First-principles data

formula, symmetry, functional, remark, total magnetic moment [μB/formula unit]
MnO2, Pnnm, rev-vdW-DF2, -, 0.00
GeSiH3, P-3, r2SCAN+rVV10, -, 0.00
cubic perovskite SrFeO3, Pm-3m, HISS, -, 4.0
CrMoFe2As4, Pm, GGA-PBEsol, another spin order may be lower, 4.04
CuNpO2(TeO3)2, P-1, r2SCAN+U+rVV10, -, 0.00
NaCr2H6, Fm-3m, r²SCAN, -, 0.00
Na3Mn2PuO6, C2/m, r2SCAN+U, -, 0.00
BePo, F-43m, HSE06+D3, -, 0.00
CoFeO3, R3c, MS1, -, 0.00
La2MgVO6, R-3, r2SCAN+U, -, 1.0
Ca3Mg2Fe(CO3)6, P-1, r2SCAN+U, -, 0.00
Co2Te2ClBr, Pmm2, r²SCAN, -, 0.24